Cd3Zn3O2Te4 (space group Cm) / DFT (r2SCAN) / average nearest-neighbor distance around O (CN = 4): 2.181 Å